Formula & Symmetry & Theory & Remark & net spin moment [μ_B/atom] \\
\hline
BiMn$_3$Sb$_2$ & R$\bar{3}$m & r2SCAN meta-GGA & - & 1.97 \\
ordered ZrGa$_{0.5}$Al$_{1.5}$ & P6$_3$/mmc & r2SCAN meta-GGA & - & 0.00 \\
Sn$_2$Pb$_2$AuRb$_3$ & Pmmn & r²SCAN+rVV10 & - & 0.00 \\
AgLi$_2$NaSe$_2$ & Ibam & r2SCAN meta-GGA & - & 0.00 \\
AuNiHf & I4mm & r2SCAN meta-GGA & - & 0.00 \\
Cs12Ag6F19 & P1 & r2SCAN meta-GGA & the magnetic order is undecided & 0.03 \\
CaB2C4 & C2 & r2SCAN meta-GGA & - & 0.00 \\
CaHf(NH2)6 & P-1 & r²SCAN+rVV10 & - & 0.00 \\
BaCo2GeAs & I4mm & r2SCAN meta-GGA & - & 0.00 \\
Ag$_3$Sb & P4/mmm & r2SCAN meta-GGA & - & 0.00 \\
SnAuRbTe$_3$ & P4cc & r²SCAN+rVV10 & - & 0.00 \\
AuCuNa$_4$As$_2$ & C2/m & r2SCAN meta-GGA & - & 0.00 \\
MnO2 & R-3m & DFT (PBE) & - & 0.00 \\
Mo$_2$Gd$_5$O$_{12}$ & C2/m & r2SCAN meta-GGA & - & 0.32 \\
BaAg$_2$S$_2$ & I4/mmm & r²SCAN+rVV10 & - & 0.00 \\
layered LiVO2 & R-3m & r²SCAN+U & - & 0.00 \\
ScW4Al8 & I4/mmm & r2SCAN meta-GGA & - & 0.03 \\
ordered KCd$_{0.5}$Zn$_{0.5}$F$_3$ & Fm$\bar{3}$m & r2SCAN meta-GGA & - & 0.00 \\
InTaTi$_2$ & P4/mmm & r2SCAN meta-GGA & - & 0.00 \\
Ce$_2$AsON & P3m1 & r2SCAN meta-GGA & - & 0.00 \\
WCrO$_6$ & P2$_1$ & r²SCAN+rVV10 & - & 0.00 \\
nickel metaborate & C2/c & r²SCAN+U & - & 0.00 \\
SnTlF$_3$ & Cc & r²SCAN+rVV10 & - & 0.00 \\
Mn6Au2Sn & P4/mmm & r2SCAN meta-GGA & - & 0.47 \\